| Compound | Symmetry | Theory | Result |
|---|---|---|---|
| Ti₄Zn₃Ga | Pmmm | DFT (PBEsol) | volume of the conventional unit cell 119.1 Å³; number of atoms in the cell 8 |
| MoIr | P4/mmm | DFT (r2SCAN) | volume of the conventional unit cell (2 atoms) 29.51 Å³ |